DFT results

When AgCuHgSnS4 (space group I-4) is calculated with DFT-HSE06, the conventional cell volume is 370.2 Å³, the number of formula units Z is 2 and the volume per atom is 23.14 Å³.

When Ti2NbSb2 (space group Cmc2_1) is calculated with DFT-r2SCAN, the unit-cell volume is 406.4 Å³ and the number of formula units Z is 4.

When In2AuSb3 (space group Imm2) is calculated with DFT-PBEsol, the cell volume V (12 atoms) is 389.8 Å³ and the volume per atom is 32.48 Å³.

When RbNa2AuS2 (space group C2/m) is calculated with DFT-HSE06, the unit cell volume (12 atoms) is 332.5 Å³.

We ran LAK on B2NP (space group P-4m2) and found that its volume of the conventional unit cell is 35.41 Å³ and its number of formula units Z is 1.

We ran DFT-r2SCAN on Ti4WCuC4 (space group P-6m2) and found that its cell volume V (Z = 1) is 112.1 Å³.

When Cu2GaBS4 (space group I-4) is calculated with r²SCAN+rVV10, the unit-cell volume is 257.4 Å³ and the number of atoms in the cell is 16.

We ran r²SCAN+SOC on MgCd4Se5 (space group I-4) and found that its volume of the conventional unit cell is 565.6 Å³, its number of formula units Z is 2 and its volume per atom is 28.28 Å³.

When SrNi2Pb2 (space group I4/mmm) is calculated with DFT-r2SCAN, the volume of the unit cell (10 atoms) is 231.1 Å³.

When NaPu2Br6 (space group R3) is calculated with r²SCAN+U, the cell volume V (hexagonal axes) is 982.0 Å³, the number of atoms in the cell is 27 and the volume per atom is 36.37 Å³.

When KFeSe2 (space group C2/c) is calculated with DFT-PBE, the cell volume is 450.9 Å³, the number of formula units Z is 4 and the volume per atom is 28.18 Å³.

When α-PtO2 (space group P-3m1) is calculated with DFT (LDA), the unit cell volume is 33.01 Å³, the number of atoms in the cell is 3 and the volume per atom is 11.00 Å³.

We ran DFT-r2SCAN on Pd2CuAu (space group P3m1) and found that its unit-cell volume is 59.46 Å³, its number of atoms in the cell is 4 and its volume per atom is 14.86 Å³.

We ran DFT-r2SCAN on K3Sc(BO3)2 (space group P-3m1) and found that its unit cell volume is 166.7 Å³ and its number of formula units Z is 1.

When Zr2MoC2 (space group P-6m2) is calculated with DFT-r2SCAN, the conventional cell volume (10 atoms) is 145.0 Å³ and the volume per atom is 14.50 Å³.

When ordered LuI1.5Cl1.5 (space group R32) is calculated with r²SCAN+rVV10, the cell volume V (hexagonal axes) is 2180 Å³ and the number of atoms in the cell is 48.

We ran r²SCAN+rVV10 on HfI4 (hafnium(IV) iodide) (space group C2/c) and found that its unit cell volume is 1614 Å³ and its number of atoms in the cell is 40.

When C4H10O (space group P1) is calculated with r²SCAN+D3(BJ), the cell volume (Z = 2) is 222.9 Å³.

When CaLaCuGa (space group F-43m) is calculated with vdW-DF-C09, the unit-cell volume (16 atoms) is 373.9 Å³ and the volume per atom is 23.37 Å³.

When LaCuO3 (space group R-3c) is calculated with DFT-r2SCAN, the volume of the conventional unit cell (hexagonal axes) is 344.3 Å³ and the number of formula units Z is 6.

When MgLaPd2Al (space group I-4m2) is calculated with DFT-PBEsol, the cell volume is 200.7 Å³ and the number of formula units Z is 2.

We ran PET-OMat-S (machine-learned potential) on B2 NiAl (space group Pm-3m) and found that its unit cell volume is 24.03 Å³ and its number of atoms in the cell is 2.

When Y4P3F3 (space group P2/m) is calculated with SevenNet-0 (machine-learned potential), the volume of the unit cell is 222.5 Å³ and the number of formula units Z is 1.

When Hf3Fe4Ga (space group R-3m) is calculated with DFT-HSE06, the unit-cell volume (hexagonal axes) is 343.0 Å³ and the number of formula units Z is 3.